Calculated properties

Compound, Space group, System, Functional, Remark, Energy relative to the Cm order [meV/atom]
Mg₂Cd₂ZnS₅, P1, "P1-ordered, unlike-pair fraction 60%", sX-LDA, doubtful: it includes the strain energy of another functional's geometry, -1.246